Simulation summary

With rigid-ion Morse (force field), we obtain for GeSnO4 in P-4m2, no. 115 a unit cell volume of 67.90 Å³ and a number of atoms in the cell of 6.
With GGA-PBEsol, we obtain for Sn2ZnTi6 in P-62m, no. 189 a unit cell volume of 158.5 Å³ and a number of formula units Z of 1.
Calculations on Ba2As3P4Br in P2_1/m, no. 11 with r2SCAN+rVV10 yield a unit cell volume of 543.4 Å³ and a number of formula units Z of 2.
Calculations on MnCrCo2Ge2 in C2/m with r²SCAN yield a volume of the conventional unit cell of 151.9 Å³ and a number of atoms in the cell of 12.
Calculations on Cd12Gd3La in P-6m2, no. 187 with r²SCAN yield a unit cell volume (Z = 1) of 388.0 Å³ and a volume per atom of 24.25 Å³.
With r²SCAN, we obtain for Sn2La2ZnMg in Immm, no. 71 a volume of the conventional unit cell of 331.8 Å³ and a number of formula units Z of 2.
With HSE, we obtain for LaCaSi2 in Amm2, no. 38 a volume of the conventional unit cell (Z = 2) of 196.6 Å³.
With GGA-PBEsol, we obtain for VLuO3 in Imma, no. 74 a volume of the unit cell of 219.1 Å³ and a number of formula units Z of 4.
With SevenNet-l3i5 (machine-learned potential), we obtain for Ge5OSe4 in I4/mmm a unit cell volume (Z = 2) of 434.1 Å³.
Calculations on CuAu-ordered InGaSb2 in P-4m2 with GGA-PBE yield a unit-cell volume of 132.8 Å³, a number of formula units Z of 1 and a volume per atom of 33.21 Å³.
Calculations on AgCu8 in I4/mmm, no. 139 with r²SCAN yield a cell volume V of 217.9 Å³ and a number of atoms in the cell of 18.
Calculations on HgNaPS4 in I-4, no. 82 with GGA-PBEsol yield a unit cell volume of 369.7 Å³, a number of formula units Z of 2 and a volume per atom of 26.41 Å³.